DFT results

| Compound | Symmetry | Method | Remark | Result |
|---|---|---|---|---|
| aluminum gallium oxide AlGaO₃ | R-3 | PBE | - | unit cell volume (hexagonal axes, 30 atoms) 303.4 Å³ |
| Y2CuAu3Ge4 | P-4m2 | r2SCAN | - | cell volume 192.4 Å³; number of atoms in the cell 10 |
| CdBe₃Po₄ | I-42m | r2SCAN | - | unit cell volume 451.2 Å³; number of atoms in the cell 16; volume per atom 28.20 Å³ |
| potassium iododichloride | C2/c | rMS-RPBEl | - | cell volume 749.8 Å³; number of formula units Z 4; volume per atom 46.87 Å³ |
| gallium carbide Ga₃C | C2 | r2SCAN | - | volume of the conventional unit cell 2256 Å³; number of formula units Z 36; volume per atom 15.67 Å³ |
| Re-Pt compound RePt₂ | P-3m1 | r2SCAN | - | cell volume V (Z = 1) 44.97 Å³ |
| magnesium beryllium telluride MgBe₂₅Te₂₆ | P3 | r2SCAN | - | unit cell volume 1197 Å³; number of formula units Z 1 |
| cadmium aluminum bismuth selenide CdAlBiSe | P3m1 | r²SCAN+D4 | - | cell volume 120.4 Å³; number of atoms in the cell 4 |
| aluminum gallium nitride Al₅GaN₆ | P3m1 | r2SCAN | - | unit cell volume 126.7 Å³; number of formula units Z 1; volume per atom 10.56 Å³ |
| rubidium sodium lutetium fluoride RbNa₂LuF₆ | P4₂/n | r2SCAN | - | conventional cell volume (Z = 4) 620.8 Å³ |
| Ti-Rh-Cd compound Ti₃Rh₂Cd₃ | P4/mmm | r2SCAN | - | conventional cell volume 138.6 Å³; number of atoms in the cell 8 |
| Pb₃S₂I₂ | C2/m | HSEsol | - | cell volume V 478.5 Å³; number of atoms in the cell 14 |
| SnGeTe₂ | R-3m | PBEsol | - | unit cell volume (hexagonal axes) 340.0 Å³; number of formula units Z 3 |
| LiCdBO3 | P-1 | PBEsol | - | conventional cell volume (12 atoms) 131.4 Å³ |
| Sc-Au-Zn-Al compound ScAuZnAl | F-43m | r2SCAN | - | cell volume (Z = 4) 269.4 Å³ |
| GaSnSb | P-3m1 | r²SCAN+SOC | - | unit cell volume 187.8 Å³; number of atoms in the cell 6; volume per atom 31.29 Å³ |
| K4RuGe | P4/nmm | r2SCAN | - | unit-cell volume (Z = 2) 623.2 Å³ |
| ilmenite CdSnO3 | R-3 | r2SCAN | - | conventional cell volume (hexagonal axes) 390.0 Å³; number of atoms in the cell 30 |
| Zn₃CdS₂Se₂ | Pm | r2SCAN | - | cell volume V 180.2 Å³; number of formula units Z 1 |
| wurtzite-stannite copper cadmium germanium sulfide | Pmn2₁ | r²SCAN+rVV10 | - | cell volume V (Z = 2) 312.3 Å³ |
| C12Br8N4S2 | C2/m | rVV10 | - | volume of the unit cell (Z = 2) 946.5 Å³ |
| Fe-Co-Ni compound Fe₂Co₂Ni₃ | Cmmm | EAM (force field) | - | conventional cell volume 158.1 Å³; number of formula units Z 2; volume per atom 11.30 Å³ |
| tantalum vanadium germanide Ta₄VGe₃ | I4/mcm | PET-OMAD-S (machine-learned potential) | - | unit cell volume (Z = 4) 499.9 Å³ |
| niobium tungsten sulfide NbWS₄ | Pm | r²SCAN+D4 | - | unit cell volume (6 atoms) 113.0 Å³ |
| Zr-W compound Zr₃W₂ | Fmmm | PET-MAD-S 1.6 (machine-learned potential) | - | unit cell volume (20 atoms) 397.5 Å³ |
| LiRbI₂O₆ | Pm | HSE12s | - | unit-cell volume (10 atoms) 200.5 Å³ |
| iron gallium tin germanide Fe₄Ga₂SnGe | I4/mmm | MACE-MPA-0 (machine-learned potential) | doubtful: it relaxed to a cell whose proportions differ from the given one's by over 8% | cell volume (32 atoms) 425.8 Å³; volume per atom 13.31 Å³ |
| CdZn4SeTe4 | Imm2 | r²SCANh | - | cell volume V 569.9 Å³; number of formula units Z 2; volume per atom 28.50 Å³ |
| Cu-Ag-Au compound Cu₈AgAu | P2/m | PBEsol | - | cell volume V 126.7 Å³; number of formula units Z 1 |
| Ta-Rh-Au compound Ta₂RhAu | P4/mmm | PBEsol | - | volume of the conventional unit cell 64.01 Å³; number of atoms in the cell 4 |
| Sr₂BN₂Cl | R-3m | BEEF-vdW | - | cell volume V (hexagonal axes) 388.0 Å³; number of atoms in the cell 18 |
| meridianiite (MgSO₄·11H₂O) | - | r²SCAN+rVV10 | - | unit cell volume (Z = 2) 674.7 Å³; volume per atom 8.650 Å³ |